With DFT-HSE06, we obtain for delafossite AgLuO2 a high-frequency dielectric constant of 4.31, a wavenumber of the lowest optical phonon at the Γ point of 78 cm-1 and a highest phonon frequency at Γ with the non-analytical term correction of 643 cm-1.
Calculations on ThNa2P2 (P-3m1) with DFT-r2SCAN yield a high-frequency dielectric constant of 8.12.
With DFT-r2SCAN, we obtain for ZnS2C2N2 (Fdd2) a high-frequency dielectric constant of 2.38, a wavenumber of the lowest optical phonon at the Γ point of 14 cm-1 and a highest phonon frequency at Γ with the non-analytical term correction of 2218 cm-1.
Calculations on R-Nb2O5 (C2/m) with DFT-r2SCAN yield a high-frequency dielectric constant of 4.71, a lowest optical phonon frequency of 125 cm-1, a highest phonon frequency at Γ with the non-analytical term correction of 988 cm-1, a refractive index for light polarised along the slowest principal axis of 2.22 and a max. principal BEC of Nb of 7.31 e.
With DFT-r2SCAN, we obtain for Pb2ThO4 (I4/mmm) a high-frequency dielectric constant of 5.51.
Calculations on Li4NCl (R-3m) with DFT-r2SCAN yield a high-frequency dielectric constant of 3.68, a lowest optical phonon frequency of 138 cm-1, a highest phonon frequency at Γ with the non-analytical term correction of 705 cm-1 and an inverse effective dielectric constant (1/ε_∞ − 1/ε_0) of 0.160.
With DFT-r2SCAN, we obtain for TaNa3O4 (C2/m) a high-frequency dielectric constant of 2.67, a wavenumber of the lowest optical phonon at the Γ point of 55 cm-1 and a highest phonon frequency at Γ with the non-analytical term correction of 810 cm-1.
Calculations on RbBO2 (Fd-3m) with DFT (LDA) yield a high-frequency dielectric constant of 3.43, a wavenumber of the lowest optical phonon at the Γ point of 148 cm-1, a highest phonon frequency at Γ with the non-analytical term correction of 1024 cm-1 and a width of the negative-permittivity region between 770 and 1250 cm⁻¹ of 180 cm-1.